Computed values

Ca2Pd4Bi3 [Cmce]
functional: r2SCAN
permittivity at 633 nm (ε1): -4.0
permittivity at 633 nm (ε2): 14

intermetallic Sc3Mg3Rh2 [P-62m]
functional: r2SCAN
permittivity at 633 nm (ε1): -6.1
permittivity at 633 nm (ε2): 15

Y3Ni3Ge [C2/m]
functional: r2SCAN
permittivity at 633 nm (ε1): -5.2
permittivity at 633 nm (ε2): 18

intermetallic SrLaIr4 [F-43m]
functional: r2SCAN
permittivity at 633 nm (ε1): -13
permittivity at 633 nm (ε2): 32

PdCu2AsSe4 [I-4]
functional: r2SCAN
permittivity at 633 nm (ε1): 4.7
permittivity at 633 nm (ε2): 7.2

intermetallic BaAlSn3 [I4mm]
functional: r2SCAN
permittivity at 633 nm (ε1): 2.2
permittivity at 633 nm (ε2): 22

ZrCr2 [I41/amd]
functional: r2SCAN
permittivity at 633 nm (ε1): 2.1
permittivity at 633 nm (ε2): 26

calcium nickel germanide (Ca2Ni4Ge3) [Cmce]
functional: r2SCAN
permittivity at 633 nm (ε1): -6.0
permittivity at 633 nm (ε2): 14

TiFeCo6 [P4/mmm]
functional: r2SCAN
permittivity at 633 nm (ε1): -3.6
permittivity at 633 nm (ε2): 33

Zr5Ru6Al [Immm]
functional: r2SCAN
permittivity at 633 nm (ε1): 8.8
permittivity at 633 nm (ε2): 22

intermetallic Ca5AgAl2 [I4/mcm]
functional: r2SCAN
permittivity at 633 nm (ε1): -11
permittivity at 633 nm (ε2): 11

intermetallic LaSn [Cmcm]
functional: r2SCAN
permittivity at 633 nm (ε1): 6.3
permittivity at 633 nm (ε2): 16